DFT results

infinite-layer CaCuO2 by WC => volume of the unit cell 46.48 Å³, number of formula units Z 1, volume per atom 11.62 Å³
MoNb2TaC4 (Pmmm) by r2SCAN meta-GGA => unit-cell volume (Z = 1) 87.96 Å³, volume per atom 11.00 Å³
cubic potassium hexafluoromolybdate(III) (K3MoF6) (Fm-3m) by r2SCAN meta-GGA => unit cell volume 729.2 Å³, number of atoms in the cell 40
hexagonal Zr3NiPd2Zn3 (P-62m) by r2SCAN meta-GGA => unit-cell volume (9 atoms) 150.1 Å³, volume per atom 16.68 Å³
cubic CaAuBi by r2SCAN meta-GGA => cell volume 329.4 Å³, number of atoms in the cell 12
orthorhombic Mn2CoB (Pnma) by r2SCAN meta-GGA => volume of the conventional unit cell 166.7 Å³, number of formula units Z 4
orthorhombic Mg2Zn3 (Cmce) by r2SCAN meta-GGA => volume of the conventional unit cell 350.4 Å³, number of atoms in the cell 20, volume per atom 17.52 Å³
monoclinic In6TeSSe4 (Cm) by PBE+D3(BJ) => unit cell volume 629.0 Å³, number of atoms in the cell 24, volume per atom 26.21 Å³
rhombohedral Mg2SSe (R3m) by PW91 => cell volume V (hexagonal axes) 298.4 Å³, number of formula units Z 3
orthorhombic NbVO5 (Pnma) by PBE+U => volume of the unit cell (28 atoms) 485.5 Å³, volume per atom 17.34 Å³
antiperovskite Co3PdN by DFT (PBEsol) => unit cell volume (Z = 1) 52.41 Å³
trigonal VTeSe (P3m1) by PBE+D3(BJ) => unit cell volume 63.59 Å³, number of atoms in the cell 3
triclinic Ti9O17 (P-1) by r2SCAN meta-GGA => unit cell volume (52 atoms) 545.1 Å³
perovskite lutetium nickelate (Pnma) by r2SCAN meta-GGA => unit cell volume 203.8 Å³, number of atoms in the cell 20, volume per atom 10.19 Å³
tetragonal GdRu2Si2 (I4/mmm) by DFT (PBEsol) => unit cell volume 164.3 Å³, number of atoms in the cell 10, volume per atom 16.43 Å³
W2HfS5Te (Cm) by vdW-DF2 => volume of the conventional unit cell 424.3 Å³, number of formula units Z 2